Computed values

β-Li₃PO₄ (Pmn2₁) (-3% [100] uniaxial strain, lateral dimensions fixed) was studied in DFT (PBEsol), where its static dielectric constant equals 5.2.

Within r2SCAN meta-GGA, Bi₂TiO₅ (Cmc2₁) is found to have a static dielectric constant of 33.3.